First-principles data

According to r2SCAN+rVV10 shifted to the HSE06 gap, RbKRuBr6 (space group C2) has a calculated onset energy in excess of the band gap Eg of 0.03 eV, a direct-transition absorption onset at α = 10 × 10⁴ cm⁻¹ of 2.40 eV, a direct contribution to the absorption coefficient at 589 nm of 0.00 per μm and a η_max of an ideal 0.5 μm thick solar cell (direct transitions only) of 14.6 %.
According to HSE06+SOC, conduction-band electrons in monoclinic Ag2Al2Te3Se (space group C2, No. 5) has a Seebeck coefficient S at T = 600 K and doping concentration 1e+18 cm⁻³ of -349 μV/K, a Seebeck coefficient S at T = 600 K and doping concentration 1e+19 cm⁻³ of -167 μV/K and a Seebeck coefficient S at T = 600 K and doping concentration 1e+20 cm⁻³ of -57 μV/K.
At the r2SCAN+rVV10 level, triclinic zinc hexafluoroantimonate (space group P-1, No. 2) shows a vibrational Helmholtz energy A_vib at 50 K of 57 meV/atom, a vibrational Helmholtz energy A_vib at 100 K of 54 meV/atom, a vibrational Helmholtz energy A_vib at 200 K of 42 meV/atom, a vibrational Helmholtz energy A_vib at 298 K of 21 meV/atom, a vibrational Helmholtz energy A_vib at 600 K of -81 meV/atom and a vibrational Helmholtz energy A_vib at 1000 K of -273 meV/atom.
According to HSE06, substitutional Mg on the Cu site (Mg_Cu) in stannite Cu2CdSiTe4 has an E(0/+) - E_VBM of 1.27 eV and a donor ionization energy (0/+) of 0.02 eV.
At the r2SCAN+U level, orthorhombic LaNiB3O7 (space group Cmme, No. 67) shows an effective mass of electrons of 7.30 m0.
According to r2SCAN+rVV10, orthorhombic CsCuAm2Se4 (space group Cmcm, No. 63) has an average Bader volume of Cs of 34.6 Å^3, an average Bader volume of Cu of 14.5 Å^3, an average Bader volume of Am of 21.7 Å^3 and an average Bader volume of Se of 32.9 Å^3.
According to RPBE, Heusler Co2FeSi has an average volume per atom of 11.4 Å³/atom.
According to r2SCAN+rVV10, triclinic C22H24CuN4O4 (space group P-1, No. 2) has an average volume per atom of 9.1 Å³/atom.
At the r2SCAN level, orthorhombic LaZn5 (space group Cmmm, No. 65) shows a density of states at the Fermi level of 0.38 per eV per atom.
According to r2SCAN+rVV10, orthorhombic Nd3Bi7 (space group Immm, No. 71) has an average volume per atom of 31.8 Å³/atom.
At the r2SCAN level, triclinic Cs2K2Cd3O5 (space group P-1, No. 2) shows an electron effective mass at 13° from the c axis of 0.35 m0, an electron eff. mass (13° off the (100) normal) of 0.37 m0 and an electron effective mass me* (17° off the b-axis) of 0.39 m0.
At the r2SCAN with HSE06 band edges level, Mg on Ga's site in Sr3GaN3 (space group P63/m) (in the growth that favours it most) shows a midgap formation energy of 1.66 eV.